DFT results

| Compound | Method | Unrelaxed separation energy per unit area [J/m2] | Interfacial spacing [Å] | WF of the contact [eV] | Vacuum level with the sheet relative to that without it [eV] |
|---|---|---|---|---|---|
| monolayer MoS2 on a Td-MoTe2 electrode | r2SCAN+rVV10 | 0.274 | 3.421 | 4.724 | 0.128 |